Simulation summary

We ran r2SCAN on ZnSO4 in #82 and found that its electron density-of-states effective mass is 0.58 m0, its effective density of states in the conduction band at room temperature is 1.1e+19 cm⁻³, its energy offset of the second conduction band from the first is 3.48 eV, its effective mass (holes) is 5.6 m0, its valence band DOS mass is 19 m0 and its effective DOS Nv (T = 300 K) is 2.1e+21 cm⁻³.
When hematite (Fe2O3) is calculated with LDA, the magnetic moment per atom is 1.36 μB per atom. As measured, it has a saturation moment per atom of 0.002 μB (α (hematite), in a saturating field, along perpendicular to [111], weak ferromagnetic moment of canted antiferromagnet).
We ran r2SCAN on K2AcAlSe4 in #10 (remark: doubtful) and found that its direction-averaged optical dielectric constant is 5.251 and its n_avg (long-wavelength limit, mean over directions) is 2.292.
We ran r2SCAN on YbCuAl in #189 and found that its modulus of rigidity is 39.7 GPa, its E is 101 GPa, its Poisson's ratio is 0.27, its ρ is 7.81 g/cm3, its inverse volume compressibility is 73.5 GPa and its universal elastic anisotropy index is 0.56.
We ran r2SCAN on Y/β-Ga2O3(100) and found that its interfacial energy γ is -8.21 J/m².
We ran r2SCAN on Sr2Pt6Ge3 in #189 and found that its partial DOS of Sr 4d states at EF per eV and Sr atom is 0.25, its partial DOS of Pt 5d states at EF per eV and Pt atom is 0.34, its partial DOS of Ge 4s states at EF per eV and Ge atom is 0.041 and its partial DOS of Ge 4p states at EF per eV and Ge atom is 0.40.
When LaPdZn in #189 is calculated with r2SCAN (remark: metallic, and in good metals electrons carry most of the heat), the bulk-to-shear modulus ratio is 3.06, the longitudinal sound velocity is 3.78 km/s, the S-wave velocity VS is 1.80 km/s, the mean sound velocity vm is 2.03 km/s, the θD is 216 K and the minimum lattice thermal conductivity κ_min is 0.53 W/m-K.
When Bi3GaS6 in #36 is calculated with r2SCAN+rVV10 and r2SCAN, the maximum longitudinal piezoelectric coefficient e33* is 1.43 C m⁻², the highest longitudinal piezoelectric charge constant d is 33.6 pC/N, the maximum shear piezoelectric response d_shear is 78.9 pC/N, the absolute value of the hydrostatic piezoelectric modulus dh is 13.0 pC/N, the longitudinal g_max is 57.8 mV m/N and the highest thickness coupling coefficient k_t² is 3.3 %.